Calculated properties

With r²SCAN+U, we obtain for double perovskite Sr2CrOsO6 [R-3] (at 600 K) a κL of 2.0 W/(m K), an isotopically pure lattice thermal conductivity of 2.0 W/(m K), a lattice contribution to the thermal conductivity with 100 nm grains of 1.9 W/(m K), a lattice thermal diffusivity of 0.62 mm²/s, a heat capacity at constant volume (Cv) of 3.25 MJ/(m³ K) and a heat-capacity-weighted relative anharmonic linewidth (% of phonon frequency) of 5.8.